DFT results

crystal; symmetry; method; closest Al–Si contact distance [Å]; closest Al–Ge contact distance [Å]; closest Ba–Ge contact distance [Å]
BaAl2GeSi; P3m1; DFT-r2SCAN; 2.56; 2.57; 3.31